| Crystal | Symmetry | System | Theory | Remark | Result | experimental value |
|---|---|---|---|---|---|---|
| H3PO4 | Cm | under an applied pressure of 4 GPa | r2SCAN+D3(BJ) | doubtful | hole mass (harmonic mean over directions) 2.467 m_e | - |
| PrRhSi2 | Cmcm | - | r²SCAN | - | resistivity times mean free path along worst axis 33.7 ×10⁻¹⁶ Ω m² | - |
| NaInP2S7 | C2 | - | r²SCAN | - | hole mass (along b) 0.77 m_e; hole mass (at 2° from [101]) 0.89 m_e; hole mass (at 20° from [10−1]) 9.6 m_e | - |
| La2Pd2GeSb | P-6m2 | - | r²SCAN | - | absorption of a small sphere in water (400 to 700 nm) 19 μm²/μm³; absorption of a small sphere in water (700 to 1350 nm) 6.1 μm²/μm³ | - |
| CuNpF6 | I4/m | - | r²SCAN | - | electron density of states mass 5.2 m_e; effective density of conduction states at 300 K 2.9e+20 per cm³; distance to the next conduction band of its spin 1.11 eV; distance to the conduction bottom of the other spin 0.00 eV; hole density of states mass 25 m_e; effective density of valence states at 300 K 3.1e+21 per cm³ | - |
| SrNiN3 | C2/m | - | r²SCAN | - | formation energy -0.34 eV per atom | - |
| Ag2Zn2Sn | P4/mbm | - | r²SCAN | - | elastic constant (C11) 87.1 GPa; elastic constant (C12) 78.3 GPa; elastic constant (C13) 65.7 GPa; elastic constant (C33) 143 GPa; elastic constant (C44) 23.5 GPa; elastic constant (C66) 19.4 GPa | - |
| film of Pd5B2(11-1) (C2/c) on BaTiO3(100) (P4mm) | - | - | r2SCAN+rVV10 | - | shortest distance across 2.17 Å; interface dipole 0.22 eV | - |
| BaCdIn3 | I4mm | - | WC | - | volume 28.3 Å³ per atom | - |
| LaSnTe3 | C2/m | - | r2SCAN+rVV10 | - | mean Bader basin volume (La) 23.6 Å³; mean Bader basin volume (Sn) 28.6 Å³; mean Bader basin volume (Te) 41.8 Å³ | - |
| FeScIrO6 | P-31c | temp. 600 K | r2SCAN+U | - | lattice thermal conductivity within one 100 nm grain (a) 2.4 W/(m K); lattice thermal conductivity within one 100 nm grain (b) 2.4 W/(m K); lattice thermal conductivity within one 100 nm grain (c) 2.1 W/(m K) | - |
| Ce2Zn5Pb | Cmcm | - | r²SCAN | - | mean Bader charge (Ce) 1.42 e; mean Bader charge (Zn) -0.33 e; mean Bader charge (Pb) -1.18 e | - |
| Tb3CuSiS7 | P63 | - | r²SCAN | 4f levels left out | energy above hull 0.0 meV/atom; density 5.44 g/cm³ | density = 5.493 g/cm³ (hexagonal, calculated from X-ray cell) |
| Ni4ZnGa3 | P4/mmm | - | r²SCAN | - | states at the Fermi level 0.47 per eV per atom | - |
| HgZn4Se2Te3 | R3m | - | Stillinger-Weber (force field) | - | lowest optical phonon at the zone centre (negative if imaginary) 29.29 cm⁻¹ | - |
| Mg8Zn3GaSe12 | Cm | (311) surface | r²SCAN | - | surface energy 0.46 J/m² | - |
| MgZnSe2 | I-42d | - | PBEsol | - | formation energy -0.93 eV per atom | - |
| (0001)-oriented Er3Si5 contact on (111)-oriented silicon, with aluminum substituted for silicon at the interface | - | 1.3 x 10^14 cm^-2 | HSE06 | an idealized interface; the same calculation in r2SCAN failed its lab check | energy relative to the main interface site (in place of Si, in the interior of Si) 1.10 eV; energy relative to the main interface site (in place of Si, in the third atomic layer of Si) 0.46 eV; energy relative to the main interface site (in place of Si, in the second atomic layer of Si) 0.00 eV; energy relative to the main interface site (in place of Si, in the second atomic layer of Er3Si5) 0.09 eV; energy relative to the main interface site (in place of Si, in the interior of Er3Si5) -0.10 eV | - |
| Pb3Hg2SSe4 | R3m | with the lattice vectors of Cd3Hg2SSe4 | r²SCAN | - | mean distance to the nearest neighbour 2.658 Å; mean distance from the Pb site to its 4 nearest neighbours 2.790 Å | - |
| Fe3Al2Si3 | P-1 | - | r²SCAN | - | mean phonon frequency (Fe) 279 cm-1; mean phonon frequency (Al) 313 cm-1; mean phonon frequency (Si) 346 cm-1 | - |
| Ge3TiO8 | P2/m | - | HSE06 | - | computed smallest direct gap 3.078 eV | - |
| C6H3ONCl4 | P-1 | - | r2SCAN+rVV10 | - | hole mass (at 3° from a) 2.1 m_e; hole mass (at 3° from the normal to the ab plane) 11 m_e | - |
| amorphous Fe-B (16 at.% B, balance Fe) | - | - | r²SCAN | a learned potential made the glass | harmonic heat capacity (100 K) 0.236 J/(g K); harmonic heat capacity (150 K) 0.333 J/(g K); harmonic heat capacity (200 K) 0.390 J/(g K); harmonic heat capacity (250 K) 0.424 J/(g K); harmonic heat capacity (300 K) 0.447 J/(g K); harmonic heat capacity (400 K) 0.473 J/(g K) | - |
| BaIn2O4 | P21/m | In_Ba defect | HSE06 | further charges may be stable | transition level above valence band (+1/-1) 2.61 eV; transition level below conduction band (+1/-1) 1.09 eV | - |